DFT results

1. MgS (space group F-43m): DFT-r2SCAN (remark: signs depend on the cell's orientation) SHG tensor component d14 1.40 pm/V
2. IrSF (space group P3m1): DFT-r2SCAN (remark: signs depend on the cell's orientation) SHG tensor component d22 48.0 pm/V, SHG tensor component d33 -30.6 pm/V, SHG tensor component d31 20.6 pm/V
3. C12H22CaO14 (space group C2): DFT-r2SCAN (remark: signs depend on the cell's orientation) SHG tensor component d22 -0.41 pm/V, SHG tensor component d23 -0.18 pm/V, SHG tensor component d14 0.06 pm/V, SHG tensor component d16 -0.06 pm/V
4. Ag2Nb4O11 (space group Cc): DFT-r2SCAN (remark: signs depend on the cell's orientation) SHG tensor component d33 -19.6 pm/V, SHG tensor component d32 -2.68 pm/V, SHG tensor component d12 -2.34 pm/V, SHG tensor component d11 -2.20 pm/V, SHG tensor component d31 -1.71 pm/V, SHG tensor component d13 -1.35 pm/V
5. SrCu2GeS4 (space group P3_221): DFT-r2SCAN (remark: signs depend on the cell's orientation) SHG tensor component d11 -3.04 pm/V
6. BaZnOTe (space group P6_3mc): DFT-r2SCAN (remark: signs depend on the cell's orientation) SHG tensor component d33 12.0 pm/V, SHG tensor component d31 -1.67 pm/V
7. Lu3Y13O24 (space group P1): DFT-r2SCAN (remark: signs depend on the cell's orientation) SHG tensor component d33 0.01 pm/V, SHG tensor component d13 0.01 pm/V, SHG tensor component d16 0.00 pm/V, SHG tensor component d32 0.00 pm/V
8. YScV2O8 (space group I-4m2): DFT-r2SCAN (remark: signs depend on the cell's orientation) SHG tensor component d31 -1.92 pm/V